First-principles data

YbPtGe2 (Immm) was studied in r2SCAN meta-GGA, where its mean atoms-in-molecules (AIM) basin volume for Yb equals 15.9 Å^3, its mean atoms-in-molecules (AIM) basin volume for Pt equals 23.3 Å^3 and its mean atoms-in-molecules (AIM) basin volume for Ge equals 18.9 Å^3. Within r2SCAN meta-GGA, Rb₂SnW₃O₁₂ (No. 5) is found to have a mean atoms-in-molecules (AIM) basin volume for Rb of 29.5 Å^3, a mean atoms-in-molecules (AIM) basin volume for Sn of 9.6 Å^3, a mean atoms-in-molecules (AIM) basin volume for W of 8.9 Å^3 and a mean atoms-in-molecules (AIM) basin volume for O of 15.2 Å^3. Within r2SCAN meta-GGA, Zr₆Sn₂C (No. 225) is found to have a mean atoms-in-molecules (AIM) basin volume for Zr of 17.8 Å^3, a mean atoms-in-molecules (AIM) basin volume for Sn of 31.8 Å^3 and a mean atoms-in-molecules (AIM) basin volume for C of 14.3 Å^3. Within r2SCAN meta-GGA, SrGeOS₂ (No. 19) is found to have a mean atoms-in-molecules (AIM) basin volume for Sr of 19.9 Å^3, a mean atoms-in-molecules (AIM) basin volume for Ge of 11.0 Å^3, a mean atoms-in-molecules (AIM) basin volume for O of 14.8 Å^3 and a mean atoms-in-molecules (AIM) basin volume for S of 35.2 Å^3. Within r2SCAN meta-GGA, BaSbO₃ (No. 148) is found to have a mean atoms-in-molecules (AIM) basin volume for Ba of 22.9 Å^3, a mean atoms-in-molecules (AIM) basin volume for Sb of 11.7 Å^3 and a mean atoms-in-molecules (AIM) basin volume for O of 13.9 Å^3. Ba4In3Ge (Pmm2) was studied in r2SCAN meta-GGA, where its mean atoms-in-molecules (AIM) basin volume for Ba equals 34.0 Å^3, its mean atoms-in-molecules (AIM) basin volume for In equals 46.0 Å^3 and its mean atoms-in-molecules (AIM) basin volume for Ge equals 42.9 Å^3. Within r2SCAN meta-GGA, V5Ni4Pd (P4/mmm) is found to have a mean atoms-in-molecules (AIM) basin volume for V of 10.3 Å^3, a mean atoms-in-molecules (AIM) basin volume for Ni of 13.5 Å^3 and a mean atoms-in-molecules (AIM) basin volume for Pd of 16.2 Å^3. Within r2SCAN meta-GGA, Pd₃Cu (No. 44) is found to have a mean atoms-in-molecules (AIM) basin volume for Pd of 15.1 Å^3 and a mean atoms-in-molecules (AIM) basin volume for Cu of 11.4 Å^3.